When Zn₇S₅Se₂ (I4̄m2) is calculated with DFT-PBEsol, the unit cell volume (28 atoms) is 563.0 Å³.
When Cd5ZnSe3STe2 (Cm) is calculated with Stillinger-Weber (force field), the cell volume V (24 atoms) is 678.9 Å³ and the volume per atom is 28.29 Å³.
We ran DFT-PBEsol on AlInLaGe₂ (P3m1) and found that its unit-cell volume (5 atoms) is 118.5 Å³ and its volume per atom is 23.71 Å³.
We ran DFT-PBEsol on AlBP₂ (P4̄m2) and found that its conventional cell volume (4 atoms) is 62.94 Å³.
When LiPdIn2 (Fm-3m) is calculated with DFT-r2SCAN, the unit-cell volume is 281.7 Å³ and the number of formula units Z is 4.
We ran rev-vdW-DF2 on InBa₃S₄Cl (I4/mcm) and found that its conventional cell volume (36 atoms) is 1000 Å³.
When W₂ZnLa₂Sr₂O₁₂ (R3̄m) is calculated with DFT-PBEsol, the conventional cell volume (hexagonal axes) is 714.5 Å³, the number of formula units Z is 3 and the volume per atom is 12.54 Å³.
We ran HSE12s on ScZrTi2P2 (I4mm) and found that its cell volume V (Z = 2) is 196.1 Å³ and its volume per atom is 16.34 Å³.
We ran WC on Pd and found that its cell volume V is 58.18 Å³ and its number of atoms in the cell is 4.
When MgYIr2In2 (P-3m1) is calculated with DFT-PBEsol, the unit cell volume (Z = 1) is 115.7 Å³.
We ran DFT-r2SCAN on ZrNS (P-3m1) and found that its cell volume is 95.40 Å³ and its number of atoms in the cell is 6.
We ran PET-OMat-S (machine-learned potential) on CoAs2 (P21/c) and found that its unit cell volume is 188.0 Å³ and its number of formula units Z is 4.